Calculated properties

| crystal | space group | functional | remark | result |
|---|---|---|---|---|
| Sn3HfS7Se | Pm, monoclinic | SevenNet-0+D3(BJ) (machine-learned potential) | - | volume of the unit cell 267.4 Å³; number of atoms in the cell 12 |
| Co3SnGe2 | P6/mmm, hexagonal | r2SCAN+rVV10 | - | unit cell volume 85.05 Å³; number of atoms in the cell 6 |
| zinc-blende mercury telluride | - | PBEsol | - | unit-cell volume (Z = 4) 275.9 Å³; volume per atom 34.49 Å³ |
| CuRh | Cmmm, orthorhombic | PBEsol | - | unit cell volume 51.70 Å³; number of formula units Z 2; volume per atom 12.93 Å³ |
| C13H12N4O2 | P-1, triclinic | r2SCAN+rVV10 | - | conventional cell volume (62 atoms) 576.0 Å³ |
| SnNbS3Se | P3m1, trigonal | PBE+D3(BJ) | - | cell volume V 123.1 Å³; number of atoms in the cell 6; volume per atom 20.51 Å³ |
| InScN2 | Cm, monoclinic | PBEsol | - | volume of the conventional unit cell (24 atoms) 283.7 Å³ |
| ScAgSe2 | R-3m, rhombohedral | r2SCAN | - | volume of the unit cell (hexagonal axes) 1100 Å³; number of atoms in the cell 48 |
| CsLa4AlTiTa4O20 | P-1 | r2SCAN | - | volume of the unit cell (Z = 1) 472.1 Å³ |
| MgZn2O3 | Immm | r2SCAN | - | unit-cell volume (Z = 2) 127.0 Å³ |
| La2GeSe | I41/amd, tetragonal | r2SCAN | - | unit cell volume (16 atoms) 478.1 Å³ |
| ZrHf3O2S2 | P3m1, trigonal | r2SCAN | - | unit cell volume (8 atoms) 114.5 Å³ |
| Ta2Hf | P-6m2, hexagonal | SCAN | - | cell volume 56.48 Å³; number of formula units Z 1 |
| Ag3Au2La3 | P-62m, hexagonal | r2SCAN | - | unit cell volume 204.4 Å³; number of formula units Z 1 |
| PbHg2I6 | R3m | LDA | - | volume of the unit cell (hexagonal axes) 942.2 Å³; number of formula units Z 3; volume per atom 34.90 Å³ |
| AlCoRuTi | F-43m, cubic | SevenNet-0 (machine-learned potential) | - | cell volume 214.7 Å³; number of formula units Z 4; volume per atom 13.42 Å³ |
| L10 MnGa | P4/mmm, tetragonal | r2SCAN+rVV10 | not the ground state; doubtful: it relaxed to a cell whose proportions differ from the given one's by over 8% | unit cell volume 29.21 Å³; number of formula units Z 1 |
| NiCoMnTiSb2 | R3m, rhombohedral | r2SCAN | - | cell volume V (hexagonal axes) 305.6 Å³; number of atoms in the cell 18 |
| Ir2Ni | Immm, orthorhombic | PBEsol | - | cell volume V (6 atoms) 77.38 Å³; volume per atom 12.90 Å³ |
| B2 RuGa | Pm-3m | LDA | - | cell volume 26.15 Å³; number of formula units Z 1; volume per atom 13.08 Å³ |
| titanium orthosilicate | Cmmm, orthorhombic | PBE | - | unit-cell volume (12 atoms) 112.1 Å³ |
| TiNiGeO5 | P-1, triclinic | r2SCAN+U | - | unit-cell volume 795.2 Å³; number of formula units Z 10 |
| Bi4Ba11Te5 | Cc, monoclinic | r2SCAN+rVV10 | - | cell volume 3430 Å³; number of atoms in the cell 80 |
| Zn5HgS6 | P1 | r2SCAN+D3(BJ) | - | volume of the unit cell (12 atoms) 219.5 Å³; volume per atom 18.30 Å³ |